Computed values

* monoclinic BaBi₂O₄ in C2/m: r²SCAN+D3(BJ) lowest optical-branch frequency at the BZ center (negative for an imaginary mode) 36.98 cm⁻¹
* tetragonal MgZr₂Ag in P4mm: r2SCAN meta-GGA V/N 21.2 Å3/atom